Calculated properties

When electrons in SrAg2Te2 (P-3m1) is calculated with r²SCAN with spin–orbit coupling, the (PF/τ)_max (300 K) is 1.5 ×10¹⁰ W/(m K² s), the (PF/τ)_max (600 K) is 4.6 ×10¹⁰ W/(m K² s) and the (PF/τ)_max (900 K) is 16 ×10¹⁰ W/(m K² s).
When hole carriers in holmium oxysulfate (Ho₂O₂(SO₄)) (C2/c) is calculated with r²SCAN with spin–orbit coupling, the (PF/τ)_max (300 K) is 40 ×10¹⁰ W/(m K² s), the (PF/τ)_max (600 K) is 50 ×10¹⁰ W/(m K² s) and the (PF/τ)_max (900 K) is 48 ×10¹⁰ W/(m K² s).
We ran HSE06 with spin–orbit coupling on hole carriers in Sc₄GeTe₄ (C2/m) and found that its (PF/τ)_max (300 K) is 1.3 ×10¹⁰ W/(m K² s), its (PF/τ)_max (600 K) is 4.3 ×10¹⁰ W/(m K² s) and its (PF/τ)_max (900 K) is 8.2 ×10¹⁰ W/(m K² s).
When hole carriers in SrScO(AsO₄) (C2/c) is calculated with HSE06 with spin–orbit coupling, the (PF/τ)_max (300 K) is 32 ×10¹⁰ W/(m K² s), the (PF/τ)_max (600 K) is 44 ×10¹⁰ W/(m K² s) and the (PF/τ)_max (900 K) is 49 ×10¹⁰ W/(m K² s).
When electron carriers in praseodymium oxyiodide (PrOI) (P4/nmm) is calculated with r²SCAN with spin–orbit coupling, the (PF/τ)_max (300 K) is 19 ×10¹⁰ W/(m K² s), the (PF/τ)_max (600 K) is 48 ×10¹⁰ W/(m K² s) and the (PF/τ)_max (900 K) is 71 ×10¹⁰ W/(m K² s).
We ran r²SCAN with spin–orbit coupling on electron carriers in CuAuGa₂S₄ (I4̄) (remark: The undoped crystal's own electrons and holes change the coefficient by 10 μV/K or more up to 10¹⁸ per cm³ at 900 K, and the second set's often at heavier doping and lower temperature too. Those values hang on the gap, and on giving electrons and holes the same relaxation time. r2SCAN usually makes a gap too narrow. HSE06 gives these bands a gap of 1.59 eV) and found that its (PF/τ)_max (300 K) is 1.4 ×10¹⁰ W/(m K² s), its (PF/τ)_max (600 K) is 3.9 ×10¹⁰ W/(m K² s) and its (PF/τ)_max (900 K) is 7.1 ×10¹⁰ W/(m K² s).
We ran HSE06 with spin–orbit coupling on hole carriers in Sr₃P₆O₆N₈ (P3̄) and found that its (PF/τ)_max (300 K) is 9.4 ×10¹⁰ W/(m K² s), its (PF/τ)_max (600 K) is 17 ×10¹⁰ W/(m K² s) and its (PF/τ)_max (900 K) is 23 ×10¹⁰ W/(m K² s).
We ran r²SCAN with spin–orbit coupling on hole carriers in molybdenum trioxide (MoO₃) (Pc) and found that its (PF/τ)_max (300 K) is 29 ×10¹⁰ W/(m K² s), its (PF/τ)_max (600 K) is 59 ×10¹⁰ W/(m K² s) and its (PF/τ)_max (900 K) is 74 ×10¹⁰ W/(m K² s).